First-principles data

Formula & Space group & Method & Remark & Result \\
\hline
tetragonal Cl5 Cs3 Mn1 & I4/mcm & r2SCAN+U+rVV10 & - & unit-cell volume 1216 Å³; number of atoms in the cell 36 \\
Cu2Ru2O5 & C2/m & r²SCAN & - & unit-cell volume 220.7 Å³; number of atoms in the cell 18; volume per atom 12.26 Å³ \\
AgAlGeS4 & C2 & PET-OMAD-S (machine-learned potential) & - & unit-cell volume 919.9 Å³; number of atoms in the cell 42; volume per atom 21.90 Å³ \\
MgAl2Se4 & I-4 & MACE-MPA-0 (machine-learned potential) & - & unit-cell volume (Z = 2) 365.1 Å³ \\
triclinic Cr2 Lu1 O7 & P1 & r2SCAN+U & - & unit-cell volume (10 atoms) 194.6 Å³ \\
cubic Mo1 Pd1 Ti1 Zr1 & F$\bar{4}$3m & GGA-PBEsol & - & unit-cell volume (Z = 4) 263.2 Å³ \\
Sb4SeTe5 & P2/m & PBE+D3(BJ) & - & unit-cell volume 306.3 Å³; number of atoms in the cell 10; volume per atom 30.63 Å³ \\
FeNiO2 & Fd-3m & GGA-PBE & not the ground state & unit-cell volume 610.6 Å³; number of formula units Z 16 \\
cubic O2 Ti1 & Fd$\bar{3}$m & Buckingham (force field) & - & unit-cell volume (Z = 8) 611.8 Å³; volume per atom 25.49 Å³ \\
TaW & P21/m & r²SCAN & - & unit-cell volume (4 atoms) 67.20 Å³ \\
orthorhombic Ba3 O4 Sn1 & Amm2 & HSE & - & unit-cell volume (Z = 2) 322.4 Å³ \\
tetragonal S1 Se1 Sn2 & P4/mmm & AM05 & - & unit-cell volume 100.9 Å³; number of atoms in the cell 4; volume per atom 25.21 Å³ \\
orthorhombic Ge3 N4 & Pnma & r²SCAN & - & unit-cell volume (28 atoms) 330.1 Å³ \\
monoclinic O2 Si1 & P2$_1$/c & PET-OMAD-S (machine-learned potential) & - & unit-cell volume 1185 Å³; number of formula units Z 24 \\
tetragonal Cr4 Fe3 N2 Ru1 & I4/mmm & MACE-MPA-0 (machine-learned potential) & - & unit-cell volume (Z = 2) 210.7 Å³ \\
tetragonal Ge2 Ru1 Ta2 & P4/mbm & BEEF-vdW & - & unit-cell volume 162.6 Å³; number of formula units Z 2 \\
tetragonal In8 Zr1 & I4/mmm & GGA-PBE & - & unit-cell volume (18 atoms) 458.5 Å³ \\
tetragonal In3 Se4 Tl1 & I422 & r²SCAN & - & unit-cell volume 457.3 Å³; number of formula units Z 2 \\
HfTiO4 & P21/m & GGA-PBEsol & - & unit-cell volume (12 atoms) 221.5 Å³ \\
tetragonal Ba1 F4 Mg1 & I4$_1$/a & r2SCAN0 & - & unit-cell volume (Z = 4) 388.8 Å³ \\
Ca3NF3 & Pm-3m & HSE & - & unit-cell volume (7 atoms) 110.3 Å³ \\
orthorhombic B1 S3 Tb1 & Pna2$_1$ & r²SCAN & - & unit-cell volume (20 atoms) 385.6 Å³ \\
hexagonal Sc2 Si3 Zr3 & P6$_3$/mcm & r²SCAN & - & unit-cell volume 305.8 Å³; number of formula units Z 2 \\
monoclinic Ge1 Ni1 Pd1 Si1 & Pm & MACE-MPA-0 (machine-learned potential) & - & unit-cell volume 113.4 Å³; number of formula units Z 2 \\